First-principles data

compound  space group  case  method  remark  result
orthorhombic SnAlZnSc  Pmmm  -  DFT-r2SCAN  -  bulk modulus 80 GPa
orthorhombic Cu2BS3  Cmc21  -  DFT-r2SCAN  -  elastic constant (C11) 140 GPa; elastic constant (C12) 89.2 GPa; elastic constant (C13) 67.1 GPa; elastic constant (C22) 166 GPa; elastic constant (C23) 65.5 GPa; elastic constant (C33) 188 GPa
K4YPu3O12  I4/mmm  -  DFT-r2SCAN  -  magnetisation 0.19 T
orthorhombic Ni2ThP2  Pnma  -  DFT-r2SCAN  metallic, and in good metals electrons carry most of the heat  bulk over shear modulus 2.55; longitudinal sound speed 5.18 km/s; transverse sound speed 2.63 km/s; mean sound speed 2.94 km/s; Debye temperature 349 K; minimum lattice thermal conductivity 0.92 W/(m K)
tetragonal GaZn2NaSe4  I-42m  -  DFT-r2SCAN  -  volume 25 Å³/atom
cubic TiInBa2O6  Fm-3m  -  DFT-r2SCAN  -  plasma frequency 1.85 eV; rms Fermi velocity 1.75 ×10⁵ m/s; resistivity times mean free path 26.4 ×10⁻¹⁶ Ω m²; spin polarisation of current -100 %
Ba2TeSe5  Cm  electrons  HSE06+SOC  -  Seebeck coefficient at 300 K (doping 1e+18 per cm³) -384 μV/K; Seebeck coefficient at 300 K (doping 1e+19 per cm³) -194 μV/K; Seebeck coefficient at 300 K (doping 1e+20 per cm³) -73 μV/K; Seebeck coefficient at 300 K (doping 1e+21 per cm³) -52 μV/K
orthorhombic ordered NbAs0.5P0.5  Imm2  -  SevenNet-0 (machine-learned potential)  -  shear modulus (Hill average) 59.93 GPa; Young's modulus (Hill average) 160.1 GPa; Poisson's ratio (Hill average) 0.336; longitudinal speed of sound in a polycrystal 5.864 km/s; transverse speed of sound in a polycrystal 2.915 km/s; elastic Debye temperature 377.5 K
PdMnTe4  -  (010)-oriented film, approximately 8 Å in thickness, {11-20}-oriented with respect to the parent hexagonal axes  DFT-HSE06  -  work function 4.8 eV
rhombohedral Pt3Hg2O8  R-3m  -  DFT-r2SCAN  -  energy of formation -0.6 eV/atom
trigonal Co2BaP2  P3221  -  r²SCAN shifted to the HSE06 gap  -  theoretical onset above band gap 0.11 eV; onset of direct absorption at 10 per μm 0.72 eV; direct absorption at 589 nm 85 per μm; efficiency of an ideal solar cell 0.5 μm thick by direct absorption 18.6 %
tetragonal InRu2Sc  P4/mmm  -  DFT-r2SCAN  -  wavelength (dip in reflectance) 620 nm; reflectance (dip in reflectance) 37 %
tetragonal IrNiFe2  I4/mmm  -  DFT-r2SCAN  -  mean interband ε2 from 800 to 2500 nm 41
Gd2Cu2O2TeS  P4mm  -  DFT-r2SCAN  -  mean Bader charge (Gd) 2.05 e; mean Bader charge (Cu) 0.33 e; mean Bader charge (O) -1.36 e; mean Bader charge (Te) -0.93 e; mean Bader charge (S) -1.12 e
Ag3PS3  P21/c  -  DFT-HSE06  -  theoretical least direct gap 2.33 eV; theoretical band gap with spin-orbit coupling 2.25 eV
A-site-ordered perovskite Ru4Cu3PrO12  -  (100) surface plane, top layer 2 O, then 2 O and 4 Ru  DFT-r2SCAN  -  work function 4.8 eV
rhombohedral SrZrB2O6  R-3  -  r²SCAN+SOC  -  valence spin splitting 0.00 meV; valence spin splitting coefficient α 0.00 eV Å; conduction spin splitting 0.00 meV; conduction spin splitting coefficient α 0.00 eV Å
monoclinic Cu2AgF6  C2/m  -  DFT-r2SCAN  may be too low, without LO-TO splitting  highest phonon frequency 479 cm-1
monoclinic CrP2O8  C2/c  -  DFT-r2SCAN  -  bulk over shear modulus 1.01; longitudinal sound speed 5.54 km/s; transverse sound speed 3.62 km/s; mean sound speed 3.97 km/s; Debye temperature 505 K; minimum lattice thermal conductivity 1.3 W/(m K)
orthorhombic CH3I  Pnma  -  r²SCAN+rVV10  -  volume 15 Å³/atom
monoclinic Hg8S6TeSe  Pm  -  DFT-r2SCAN  -  energy of mixing from Hg4S3Se and Hg4S3Te in the Pmn21 structure 1.574 meV/atom
Mg2Sn(111) on Si2CN4(100)  -  -  r²SCAN+rVV10  -  work of separation 1.02 J/m²; shortest distance across 1.98 Å; interface dipole -1.37 eV
Sr2Pt(OH)8  P21/c  -  GW (G₀W₀@r²SCAN)  -  theoretical band gap 5.8 eV
cubic Cu2Zr4C  Fd-3m  -  DFT-r2SCAN  -  absorption of a small sphere in water (400 to 700 nm) 15 μm²/μm³; absorption of a small sphere in water (700 to 1350 nm) 6.0 μm²/μm³